First-principles data

[DFT-LDA] fct PtCo: local orbital moment on the most magnetic species = 0.090 μ_B
[r2SCAN meta-GGA] CrVZrN3 (P3m1), +1.5% biaxial strain in the (0001) plane (remark: doubtful): local orbital moment on the most magnetic species = -0.021 μ_B, strain energy = 7.100 meV/atom, mean biaxial stress (tension positive) = 7.106 GPa
[DFT-LDA] TaMn2Ga (P4/mmm), +1.2% biaxial strain in the (001) plane: local orbital moment on the most magnetic species = 0.051 μ_B, strain energy = 3.412 meV/atom, mean biaxial stress (tension positive) = 3.751 GPa